- IrCs$_2$Te$_3$O$_{12}$ [C2/m]: r²SCAN ΔE$_{hull}$ 0.0 meV per atom, atomization energy per atom 4.02 eV atom⁻¹, theoretical density 6.48 g/cm^3, ΔH$_f$ (incl. SOC) -1.268 eV atom⁻¹
- V$_4$Mn$_2$Ba$_3$O$_{14}$F$_2$ [C2/m]: r²SCAN+U ΔE$_{hull}$ 0.0 meV per atom, theoretical density 4.49 g/cm^3
- Fr3Ni2O4 [P21/m]: r²SCAN+U ΔE$_{hull}$ 13 meV per atom, theoretical density 7.50 g/cm^3, ΔH$_f$ (incl. SOC) -1.198 eV atom⁻¹
- Sr$_2$VO$_9$P$_2$ [Cc]: r²SCAN+U ΔE$_{hull}$ 0.0 meV per atom, theoretical density 4.25 g/cm^3
- HgTeF6 [P-31c]: r²SCAN ΔE$_{hull}$ 111 meV per atom, atomization energy per atom 2.89 eV atom⁻¹, theoretical density 5.46 g/cm^3, ΔH$_f$ (incl. SOC) -1.869 eV atom⁻¹
- Pu$_3$NaCs$_2$O$_{12}$ [R$\bar{3}$m]: r²SCAN+U ΔE$_{hull}$ 37 meV per atom, theoretical density 6.15 g/cm^3
- KZnGaF6 [Imma]: r²SCAN ΔE$_{hull}$ 22 meV per atom, atomization energy per atom 4.02 eV atom⁻¹, theoretical density 3.60 g/cm^3
- VRbCs$_2$F$_6$ [R$\bar{3}$m]: r²SCAN+U ΔE$_{hull}$ 0.0 meV per atom, theoretical density 4.36 g/cm^3
- KLiBiCl5 [C2/c]: r²SCAN+rVV10 ΔE$_{hull}$ 42 meV per atom, atomization energy per atom 3.17 eV atom⁻¹, theoretical density 3.13 g/cm^3, ΔH$_f$ (incl. SOC) -1.658 eV atom⁻¹
- AlCdRbF$_6$ [Imma]: r²SCAN ΔE$_{hull}$ 8 meV per atom, atomization energy per atom 4.45 eV atom⁻¹, theoretical density 4.20 g/cm^3
- Ra2CeTaO6 [C2/m]: r²SCAN+U ΔE$_{hull}$ 0.0 meV per atom, theoretical density 8.72 g/cm^3
- (NH$_4$)$_2$CuBr$_4$·2H$_2$O [P4$_2$/mnm]: r²SCAN+rVV10 ΔE$_{hull}$ 6 meV per atom, atomization energy per atom 3.25 eV atom⁻¹, theoretical density 2.99 g/cm^3
- PuK$_3$P$_2$S$_8$ [P2$_1$/c]: r²SCAN+rVV10 ΔE$_{hull}$ 0.0 meV per atom, atomization energy per atom 3.93 eV atom⁻¹, theoretical density 3.18 g/cm^3, ΔH$_f$ (incl. SOC) -1.193 eV atom⁻¹
- VLiF$_4$ [P2/c]: r²SCAN+U ΔE$_{hull}$ 9 meV per atom, theoretical density 3.47 g/cm^3
- WPrBa$_2$O$_6$ [C2/m]: r²SCAN+U (remark: 4f levels left out) ΔE$_{hull}$ 26 meV per atom, theoretical density 7.25 g/cm^3, total moment (4f moments not included) 0.00 μB per formula unit
- Na$_4$Be$_2$SnSi$_6$O$_{18}$·2H$_2$O [C2/c]: r²SCAN ΔE$_{hull}$ 0.0 meV per atom, atomization energy per atom 5.45 eV atom⁻¹, theoretical density 2.94 g/cm^3, ΔH$_f$ (incl. SOC) -2.491 eV atom⁻¹; vs expt.: density 2.9 g/cm³ (sorensenite, single crystal)
- PaK$_3$O$_4$ [P2/c]: r²SCAN ΔE$_{hull}$ 0.0 meV per atom, atomization energy per atom 5.23 eV atom⁻¹, theoretical density 4.69 g/cm^3, ΔH$_f$ (incl. SOC) -2.704 eV atom⁻¹
- disilver sulfide (Ag$_2$S) [P4/nmm]: r²SCAN ΔE$_{hull}$ 15 meV per atom, atomization energy per atom 3.01 eV atom⁻¹, theoretical density 6.08 g/cm^3; vs expt.: Ag2S (P21/c): cohesive energy 3.03 eV per atom (heats of formation); Ag2S (acanthite, P21/c): density 7.22 g/cm³
- YLa$_2$Tl$_3$Se$_6$ [C2/m]: r²SCAN+rVV10 ΔE$_{hull}$ 5 meV per atom, atomization energy per atom 4.63 eV atom⁻¹, theoretical density 6.57 g/cm^3, ΔH$_f$ (incl. SOC) -1.591 eV atom⁻¹
- Fe$_6$O$_7$F$_5$ [P1]: r²SCAN+U ΔE$_{hull}$ 68 meV per atom, theoretical density 4.65 g/cm^3
- RaNa$_2$As$_4$ [C2/c]: r²SCAN+rVV10 ΔE$_{hull}$ 58 meV per atom, atomization energy per atom 2.93 eV atom⁻¹, theoretical density 5.03 g/cm^3, ΔH$_f$ (incl. SOC) -0.624 eV atom⁻¹
- TaBa$_3$P$_3$O [Pnma]: r²SCAN+rVV10 ΔE$_{hull}$ 0.0 meV per atom, atomization energy per atom 5.27 eV atom⁻¹, theoretical density 4.85 g/cm^3, ΔH$_f$ (incl. SOC) -1.705 eV atom⁻¹
- V$_3$Ga$_2$O$_8$ [C2/c]: r²SCAN+U ΔE$_{hull}$ 27 meV per atom, theoretical density 4.98 g/cm^3
- MnMg$_2$N$_2$ [C2/m]: r²SCAN ΔE$_{hull}$ 64 meV per atom, atomization energy per atom 3.99 eV atom⁻¹, theoretical density 3.69 g/cm^3
- Sn$_2$CaRa$_3$O$_6$ [P$\bar{3}$m1]: r²SCAN ΔE$_{hull}$ 0.0 meV per atom, atomization energy per atom 4.97 eV atom⁻¹, theoretical density 7.22 g/cm^3, ΔH$_f$ (incl. SOC) -2.462 eV atom⁻¹
- Cs3PrNd2Te6 [C2/m]: r²SCAN+rVV10 (remark: 4f levels left out) ΔE$_{hull}$ 0.0 meV per atom, theoretical density 5.34 g/cm^3, ΔH$_f$ (incl. SOC) -1.673 eV atom⁻¹
- GeV$_4$Se$_4$S$_4$ [F$\bar{4}$3m]: r²SCAN ΔE$_{hull}$ 9 meV per atom, atomization energy per atom 4.39 eV atom⁻¹, theoretical density 4.58 g/cm^3
- Sn$_2$SrF$_6$ [C2/c]: r²SCAN ΔE$_{hull}$ 18 meV per atom, atomization energy per atom 4.52 eV atom⁻¹, theoretical density 4.85 g/cm^3, ΔH$_f$ (incl. SOC) -3.008 eV atom⁻¹
- Na4AgBr5 [Immm]: r²SCAN+rVV10 ΔE$_{hull}$ 6 meV per atom, atomization energy per atom 3.03 eV atom⁻¹, theoretical density 3.96 g/cm^3
- W$_3$Sn$_2$Cl$_{14}$ [P1]: r²SCAN+U+rVV10 ΔE$_{hull}$ 70 meV per atom, theoretical density 4.19 g/cm^3
- C$_8$H$_{13}$ClN$_2$O$_4$Pd [P2$_1$/m]: r²SCAN+rVV10 ΔE$_{hull}$ 542 meV per atom, atomization energy per atom 4.17 eV atom⁻¹, theoretical density 1.89 g/cm^3
- Sillén-type BiBaO$_2$Br [Cmcm]: r²SCAN ΔE$_{hull}$ 0.0 meV per atom, atomization energy per atom 4.41 eV atom⁻¹, theoretical density 6.52 g/cm^3, ΔH$_f$ (incl. SOC) -2.065 eV atom⁻¹